Simulation summary

Calculations on GeSe (R-3m) with r2SCAN+D4 yield a magnetic moment of 0.00 μB/formula unit.

With DFT (r2SCAN), we obtain for Tl2NiSnTe4 (I-42m) (remark: doubtful: it relaxed to a cell whose proportions differ from the given one's by over 8%; another spin order may be lower) a magnetic moment of 2.00 μB/formula unit.

Calculations on AlI2Br (No. 12) with r2SCAN+D4 yield a magnetic moment per formula unit of 0.00 μB.

Calculations on Ni5O2(OH)6 (No. 229) with DFT (r2SCAN) yield a magnetic moment of 0.00 μB per formula unit.

Calculations on the Y-Ni compound Y2Ni (No. 12) with DFT (r2SCAN) yield a net magnetic moment of 0.54 μB/formula unit.

With DFT (r2SCAN), we obtain for Sc6Al2N (Fm-3m) a total spin moment per formula unit of 0.83 μB.

Calculations on FeTiTaO6 (P42nm) with r2SCAN+U yield a M_tot per f.u. of 0.00 Bohr magnetons.

With vdW-DF-C09, we obtain for CaCrF6 (calcium chromium fluoride) (No. 148) a total magnetic moment of 2.0 μB per formula unit.

With DFT (r2SCAN), we obtain for CaCu3Ir4O12 (calcium copper iridium oxide) (No. 204) (remark: the magnetic order is undecided) a total magnetic moment of 0.92 μB per formula unit.

Calculations on AgCuHgSnTe4 (No. 82) with r2SCAN+rVV10 yield a magnetic moment per formula unit of 0.00 μB.

With DFT (r2SCAN), we obtain for Li6HfZr2N6 (P-31m) a magnetic moment of 0.00 μB/formula unit.

Calculations on CuZn2InSe4 (I-42m) with DFT (r2SCAN) yield a total magnetic moment of 0.00 μB per formula unit.